DFT results

| formula | space group | case | functional | remark | result |
|---|---|---|---|---|---|
| VBr2Cl | #40 | on the lattice of TiBr2Cl | r²SCAN+rVV10 | - | mean distance to the nearest neighbour 2.435 Å; mean distance from the V site to its 6 nearest neighbours 2.460 Å |
| ZrSnSe4 | #10 | - | DFT-r2SCAN | - | formation energy -0.9 eV per atom |
| Sc3Pd7Au2 | #123 | - | r²SCAN+rVV10 | - | volume 16 Å³ per atom |
| I-42d ZnSnP2(110) on I-42d MgSiAs2(110) | - | - | r²SCAN+rVV10 | this method missed its lab check | valence offset (film less substrate) 0.26 eV; conduction offset (film less substrate) 0.10 eV |
| CrAlF6 | #148 | - | DFT (LDA) | doubtful: it includes the strain energy of another functional's geometry | formation energy -3.3 eV per atom |
| pyrite-type SiN2 | - | - | DFT-HSE06 | - | onset of strong absorption (10 per μm) 7.877 eV; reflectance at 589 nm 13.68 %; refractive index at 589 nm 2.174; extinction coefficient at 589 nm 0.000; refractive index at 193 nm 2.480; extinction coefficient at 193 nm 0.000 |
| Y4TiSi2O9F6 | #63 | at 300 K | DFT-r2SCAN | - | median free path (heat carriers) 35 nm; median speed (heat carriers) 3.4 km/s; median lifetime (heat carriers) 9.2 ps |
| CuHgSI | Pna21 | - | Boltzmann equation in r²SCAN | - | share of the lattice thermal conductivity that is tunnelling between modes at 300 K by the Boltzmann equation in r2SCAN 32.00 %; ratio of the best direction's lattice thermal conductivity to the worst's at 300 K by the Boltzmann equation in r2SCAN 1.42; lattice thermal conductivity in its worst direction at 300 K by the Boltzmann equation in r2SCAN 0.30 W/(m K); mean width of the phonons, as a share of their frequency, at 300 K by the Boltzmann equation in r2SCAN 6.90 %; mean lattice thermal conductivity in r2SCAN at 300 K 0.38 W/(m K) |
| Y2FeIn | P4/mmm | - | DFT-r2SCAN | - | permittivity at 633 nm (ε1) 7.8; permittivity at 633 nm (ε2) 16 |
| aluminum phosphide (AlP) | #136 | - | DFT (LDA) | - | volume 21 Å³ per atom |
| Ba3AgZn3 | #12 | - | DFT-r2SCAN | - | states at the Fermi level 0.89 per eV per atom |
| Mn2Ga5 | #127 | - | DFT-PBEsol | - | phonon-limited resistivity at 300 K 35 μΩ cm |
| Rb3TlPu2Se6 | #12 | - | r²SCAN+rVV10 | - | effective density of valence states at 300 K 1.1e+20 per cm³; distance to the next valence band of its spin 0.34 eV; distance to the valence top of the other spin 0.06 eV |
| TlErS2 | #166 | holes | r²SCAN with spin–orbit coupling | - | highest power factor over relaxation time (300 K) 3.0 ×10¹⁰ W/(m K² s); highest power factor over relaxation time (600 K) 8.2 ×10¹⁰ W/(m K² s); highest power factor over relaxation time (900 K) 15 ×10¹⁰ W/(m K² s) |
| Mg2Cu3Ge2 | #12 | - | DFT-r2SCAN | - | states at the Fermi level 0.29 per eV per atom |
| YMn2PN | #63 | - | DFT-r2SCAN | - | field gradient Vzz (P) -1.33 ×10²¹ V/m²; field gradient's asymmetry (P) 0.07; field gradient Vzz (N) -1.14 ×10²¹ V/m²; field gradient's asymmetry (N) 0.27; quadrupole coupling size (N) 0.566 MHz; highest NQR line (N) 0.462 MHz |